{"formula": "B20 manganese monosilicide", "xc": "SevenNet-0 (machine-learned potential)", "unit cell volume (Z = 4) [Å³]": 92.70}
{"formula": "orthorhombic Hf3Fe4Ge4", "sg": "Immm", "xc": "GGA-PBE", "unit-cell volume (Z = 2) [Å³]": 334.0}
{"formula": "monoclinic (NOF2)(BF4)", "sg": "Cm", "xc": "optB86b-vdW", "unit cell volume [Å³]": 231.7, "number of atoms in the cell": 18}
{"formula": "monoclinic Cd3S2Te", "sg": "C2/m", "xc": "optB88-vdW", "unit cell volume [Å³]": 574.6, "number of formula units Z": 4}
{"formula": "orthorhombic KNaSrHgSbAs", "sg": "Pmc2_1", "xc": "r2SCAN meta-GGA", "volume of the conventional unit cell [Å³]": 353.3, "number of atoms in the cell": 12}
{"formula": "cubic Cu3Ga", "sg": "Pm-3m", "xc": "HISS", "cell volume V [Å³]": 49.82, "number of atoms in the cell": 4}
{"formula": "monoclinic lithium indium chloride", "sg": "C2/m", "xc": "r2SCAN+rVV10", "unit cell volume (20 atoms) [Å³]": 410.8, "volume per atom [Å³]": 20.54}
{"formula": "Ti3MoNi2", "sg": "P4/mmm", "xc": "r2SCAN+rVV10", "unit cell volume (Z = 1) [Å³]": 84.26}
{"formula": "monoclinic BaAl4S7", "sg": "Cm", "xc": "r2SCANh", "volume of the unit cell [Å³]": 547.9, "number of atoms in the cell": 24}
{"formula": "tetragonal VNi4S4", "sg": "I-42m", "xc": "GGA-PBEsol", "unit cell volume [Å³]": 264.8, "number of atoms in the cell": 18}
{"formula": "WInO4", "sg": "Cmmm", "xc": "GGA-PBEsol", "unit cell volume (Z = 2) [Å³]": 144.4}
{"formula": "tetragonal Ca2MgAg4Ga3", "sg": "P-4m2", "xc": "r2SCAN+SOC", "volume of the conventional unit cell (10 atoms) [Å³]": 210.9, "volume per atom [Å³]": 21.09}
{"formula": "L12 Ag3Au", "xc": "DFT-LDA", "cell volume (4 atoms) [Å³]": 64.65}
{"formula": "cubic HoRh2", "sg": "Fd-3m", "xc": "revPBE+D3", "conventional cell volume (24 atoms) [Å³]": 407.3, "volume per atom [Å³]": 16.97}
{"formula": "hexagonal Y3PdNiCuGa3", "sg": "P-6", "xc": "TM", "unit cell volume [Å³]": 164.8, "number of atoms in the cell": 9, "volume per atom [Å³]": 18.32}
{"formula": "rhombohedral Sc3WFe8", "sg": "R3m", "xc": "r2SCAN meta-GGA", "cell volume (hexagonal axes) [Å³]": 505.4, "number of atoms in the cell": 36, "volume per atom [Å³]": 14.04}
{"formula": "trigonal YCuTe2", "sg": "P3m1", "xc": "r2SCAN+rVV10", "volume of the conventional unit cell (Z = 1) [Å³]": 110.9}
{"formula": "tetragonal Cu2MnSnTe4", "sg": "I-42m", "xc": "r2SCAN meta-GGA", "conventional cell volume (Z = 2) [Å³]": 470.0}
{"formula": "orthorhombic TaVW2", "sg": "Imm2", "xc": "MS2", "unit cell volume [Å³]": 123.1, "number of atoms in the cell": 8}
{"formula": "tetragonal CaAg2S4", "sg": "I4_1/a", "xc": "BEEF-vdW", "unit cell volume [Å³]": 622.3, "number of formula units Z": 4}
{"formula": "tetragonal LiCuGa2Se4", "sg": "I-42m", "xc": "WC", "volume of the conventional unit cell (16 atoms) [Å³]": 356.1, "volume per atom [Å³]": 22.26}
{"formula": "orthorhombic YNi4B", "sg": "Imma", "xc": "r2SCAN meta-GGA", "unit cell volume (Z = 4) [Å³]": 289.7}
{"formula": "Si2As6O7", "sg": "R-3", "xc": "r2SCAN meta-GGA", "volume of the unit cell (hexagonal axes) [Å³]": 1017, "number of formula units Z": 3, "volume per atom [Å³]": 22.60}
{"formula": "Sr3NiScO6", "sg": "C2/c", "xc": "r2SCAN+U", "volume of the conventional unit cell [Å³]": 583.0, "number of atoms in the cell": 44}
{"formula": "trigonal LiTl2IrCl6", "sg": "P-3m1", "xc": "r2SCAN+rVV10", "conventional cell volume (10 atoms) [Å³]": 238.2}
{"formula": "InGaSSe", "sg": "Pm", "xc": "r2SCAN+D3(BJ)", "unit cell volume [Å³]": 203.7, "number of formula units Z": 2}
{"formula": "monoclinic Cu8Cd3Sn4NbTe8Se8", "sg": "Cm", "xc": "r2SCAN+rVV10", "cell volume (Z = 2) [Å³]": 1724, "volume per atom [Å³]": 26.93}
{"formula": "cubic HAlO2", "sg": "Pa-3", "xc": "PET-OMat-S+D3(BJ) (machine-learned potential)", "unit cell volume (Z = 4) [Å³]": 109.0, "volume per atom [Å³]": 6.814}
{"formula": "tetragonal Y3InSc4Te4", "sg": "I4mm", "xc": "GGA-PBEsol", "cell volume V (24 atoms) [Å³]": 591.7, "volume per atom [Å³]": 24.65}
{"formula": "monoclinic ScInSi2O7", "sg": "C2", "xc": "r2SCAN meta-GGA", "unit-cell volume (22 atoms) [Å³]": 259.9}
{"formula": "cubic Nb3CoAl2C", "sg": "Fd-3m", "xc": "r2SCAN meta-GGA", "cell volume (112 atoms) [Å³]": 1559}
{"formula": "trigonal NbSiC2", "sg": "P3m1", "xc": "GGA-PBEsol", "unit cell volume [Å³]": 48.65, "number of formula units Z": 1}